Ga3AuPt4Ca2 (P-4m2) by r²SCAN => colour CIELAB (L*) 81, colour CIELAB (a*) -1, colour CIELAB (b*) 6, colour CIELAB (C*) 7